DFT results

BiInCsH (space group P3m1, No. 156) by r²SCAN+rVV10 -> conventional cell volume (4 atoms) 131.3 Å³
AuKTe (space group P6<sub>3</sub>/mmc, No. 194) by DFT (r2SCAN) -> conventional cell volume (6 atoms) 187.9 Å³, volume per atom 31.32 Å³
SnIn<sub>4</sub>TeBr<sub>4</sub> (space group Immm, No. 71) by HSEsol -> conventional cell volume 620.0 Å³, number of formula units Z 2
AgAlTi<sub>2</sub> (space group P4/mmm, No. 123) by r²SCAN+D3(BJ)-ATM -> conventional cell volume (4 atoms) 64.64 Å³
Mo<sub>3</sub>Nb (space group P4<sub>2</sub>/mmc, No. 131) by r²SCAN+SOC -> conventional cell volume (Z = 2) 131.4 Å³
Na4GaI2Cl3 (space group Cm) by DFT (r2SCAN) -> conventional cell volume 551.8 Å³, number of atoms in the cell 20
Bi<sub>2</sub>PdSr (space group Immm, No. 71) by r²SCAN+rVV10 -> conventional cell volume (32 atoms) 907.2 Å³
Ti<sub>2</sub>NiFeO<sub>6</sub> (space group R3, No. 146) by DFT (PBE) -> conventional cell volume (hexagonal axes) 312.0 Å³, number of formula units Z 3